DFT results

Q: What does r²SCAN+rVV10 give for Ba2AgS2I2 in I4/mmm?
A: The λ at the reflectance dip is 490 nm and the R at the reflectance dip is 9 %.

Q: What does r2SCAN give for tetragonal Sc3HfZn2 in No. 123?
A: The absorptive part of the interband relative permittivity at 3 eV is 11 and the absorptive part of the interband relative permittivity at 5 eV is 5.9.

Task: estimate the r2SCAN result for tetragonal MgIr4Zn8 in No. 139.
Answer: average volume per atom 15.4 Å^3/atom

Task: estimate the r2SCAN result for tetragonal LaMgAl3 in No. 119.
Answer: orbital-resolved DOS at EF for La 5d (eV⁻¹ per La atom) 0.68, orbital-resolved DOS at EF for La 4f (eV⁻¹ per La atom) 0.14 and orbital-resolved DOS at EF for Al 3p (eV⁻¹ per Al atom) 0.22

Q: What does HSE06 give for the neutral Ga vacancy in tetragonal SrGaSi in No. 109 (30-atom cell)?
A: The DOS within ~0.4 eV of EF is 0.329 states/eV per atom.

Task: estimate the r2SCAN result for Ba3(BO3)2 in R-3c.
Answer: magnetization M 0.00 μB/atom

Q: What does r2SCAN give for orthorhombic dichromium carbide (Cr2C) in No. 58?
A: The elastic stiffness constant C44 is 119 GPa, the elastic stiffness constant C55 is 120 GPa and the elastic stiffness constant C66 is 108 GPa.

Task: estimate the r2SCAN result for tetragonal FePd4Ni4 in No. 139.
Answer: DOS within ~0.2 eV of EF 0.806 states/eV per atom, spin polarisation near the Fermi level -67.91 % and maximum spin magnetic moment on a single atom 3.388 μB

Q: What does PBEsol give for a (11-20)-oriented rhombohedral MgCd4S3Se2 surface in No. 160 (8.3 Å film)?
A: The surface EA is 4.20 eV.

Task: estimate the r2SCAN result for orthorhombic Mg4HgS5 in No. 36.
Answer: heat of formation -1.36 eV per atom

Q: What does r²SCAN+rVV10 give for trigonal Sn4Se9 in No. 164 (remark: the magnetic order is undecided)?
A: The max. atomic moment is 0.35 μB, the saturation magnetic polarisation Js is 0.00 T, the absolute value of the spin polarization at EF is 0.00 % and the energy gain of the FM state over the most stable alternative spin configuration is -3 meV per magnetic atom.

Q: What does r²SCAN+rVV10 give for cubic germanium(100) with a cubic ErAuSn(100) overlayer, lattice match 2?
A: The interfacial work of separation is 1.70 J/m², the d_min (film–substrate) is 2.54 Å and the interface dipole is -0.695 eV.

Q: What does PBEsol give for orthorhombic Ti2Ta3B6 in No. 65?
A: The shear modulus is 231 GPa and the Young modulus is 543 GPa.

Q: What does GW (G₀W₀@r²SCAN) give for BaSr3O8 in Fmmm?
A: The computed bandgap energy is 5.03 eV.

Q: What does r²SCAN+rVV10 give for tetragonal HgCdTe2(100) [zincblende (110)] with a tetragonal Nb4N5(001) overlayer (remark: this method failed a lab check: work of separation)?
A: The interfacial work of separation is 0.61 J/m².

Task: estimate the r2SCAN result for hexagonal Mg3Cd in No. 194.
Answer: ρλ along the worst axis 15.0 ×10⁻¹⁶ Ω m²

Task: estimate the r2SCAN result for orthorhombic MgNi6Sb in No. 25.
Answer: orbital-resolved DOS at EF for Ni 3d (eV⁻¹ per Ni atom) 0.76, orbital-resolved DOS at EF for Sb 5s (eV⁻¹ per Sb atom) 0.040 and orbital-resolved DOS at EF for Sb 5p (eV⁻¹ per Sb atom) 0.21

Task: estimate the r2SCAN result for monoclinic RaSr2OsO6(O2) in No. 10.
Answer: ΔE_hull 3 meV per atom, cohesion energy 5.06 eV per atom, mass per unit volume 7.04 g/cm^3 and ΔEf with SOC -2.072 eV per atom

Q: What does r²SCAN+U give for the neutral O vacancy in monoclinic CaNi2O4 in No. 13 (site 4g at 0.3 0.18 0.59, O-rich)?
A: The change in total magnetic moment is 0.0 μB.

Q: What does r2SCAN give for triclinic CsNa3U4Mo2O20 in No. 2?
A: The bulk modulus is 41 GPa.

Task: estimate the r²SCAN+rVV10 result for rhombohedral Th2GeSe in No. 166.
Answer: Fermi-level DOS including spin-orbit effects 0.60 per eV per atom

Task: estimate the r2SCAN result for monoclinic Sr2CeTcO6 in No. 14.
Answer: NN Tc–O separation 2.02 Å, NN Ce–O separation 2.23 Å and NN Sr–O separation 2.53 Å

Q: What does r²SCAN+rVV10 give for HgBiAs in P3m1?
A: The NN Bi–As separation is 2.83 Å and the NN Hg–As separation is 3.01 Å.

Q: What does PBEsol give for monoclinic Ba3SrCu4O8 in No. 8 (+3% biaxial strain in the (010) plane)?
A: The average of the two in-plane principal stresses (tension taken as positive) is 4.773 GPa.

Task: estimate the r²SCAN with HSE06 band edges result for interstitial As in MgCuAs in P4/nmm (in the growth that favours it most) (remark: further charges may be stable).
Answer: formation energy (EF = Eg/2) 3.12 eV

Q: What does r2SCAN give for tetragonal HfZrPd2Cu2Al2 in No. 115?
A: The Vzz at the Hf nucleus is 1.48 ×10²¹ V/m², the η of the EFG at Hf is 0.00, the magnitude of e²qQ/h at the Hf site is 121 MHz, the highest nuclear quadrupole resonance frequency of hafnium is 25.9 MHz, the Vzz at the Zr nucleus is -0.47 ×10²¹ V/m² and the η of the EFG at Zr is 0.00.

Q: What does r2SCAN give for hexagonal Y3CuIn5 in No. 189?
A: The electron occupation of the 4d subshell per yttrium atom is 2.1, the yttrium 4d band centre (filled states only, Fermi level at zero) is -2.04 eV, the electron occupation of the 3d subshell per copper atom is 9.7, the copper 3d band centre (filled states only, Fermi level at zero) is -3.40 eV, the electron occupation of the 5s subshell per indium atom is 1.1 and the indium 5s band centre (filled states only, Fermi level at zero) is -6.11 eV.

Task: estimate the r2SCAN result for monoclinic InF2 in No. 12.
Answer: elastic stiffness constant C44 37.2 GPa, elastic stiffness constant C55 15.5 GPa, elastic stiffness constant C66 16.3 GPa, elastic stiffness constant C15 -11.3 GPa, elastic stiffness constant C25 -6.7 GPa and elastic stiffness constant C35 -2.5 GPa

Task: estimate the DD-RSH-CAM result for Li on Ca's site in Ca3AsN in Pnma (site 8d at 0.22 0.02 0.72).
Answer: E(0/−) - E_VBM 0.00 eV and E_CBM - E(0/−) 1.92 eV

Q: What does r²SCAN+rVV10 give for PtSnS4 in C2/m (at 300 K)?
A: The median group velocity of heat-carrying phonons along the direction of highest thermal conductivity is 2.9 km/s and the median relaxation time of heat-carrying phonons along the highest-κ direction is 34 ps.

Q: What does r2SCAN give for orthorhombic La2Pd3 in No. 64?
A: The L* value is 74, the a* is 5, the CIELAB yellow-blue coordinate b* is 0.00 and the CIELAB chroma is 5.

Q: What does r²SCAN with HSE06 band edges give for a LaZn4 contact to zinc oxide (0001) (remark: this method failed its lab check)?
A: The Schottky barrier Φn is -0.90 eV and the Schottky barrier Φp is 3.40 eV.